According to MACE-MPA-0 (machine-learned potential), CdTe has a cell volume V of 294.6 Å³ and a number of formula units Z of 4.
At the DFT (r2SCAN) level, Ti2ZrCr2CP4 [Imm2] shows a cell volume V of 298.4 Å³ and a number of atoms in the cell of 20.
According to DFT (r2SCAN), NaC2O2 [P21/c] has a cell volume V of 242.2 Å³, a number of formula units Z of 4 and a volume per atom of 12.11 Å³.
According to DFT-PBE, Hg3Ba3As2P [P-6] has a cell volume V (9 atoms) of 269.6 Å³.
At the SevenNet-l3i5 (machine-learned potential) level, NbNO [I41md] shows a cell volume V of 163.6 Å³, a number of atoms in the cell of 12 and a volume per atom of 13.64 Å³.
According to PET-OMat-S (machine-learned potential), Sc4HfTiIn6 [I4/mmm] has a cell volume V of 522.8 Å³ and a number of formula units Z of 2.
According to DFT (r2SCAN), Ag2K2F5 [Pmn21] has a cell volume V (Z = 2) of 320.6 Å³.
At the r2SCAN+rVV10 level, TlH2SCl [Pmma] shows a cell volume V of 228.9 Å³ and a number of formula units Z of 2.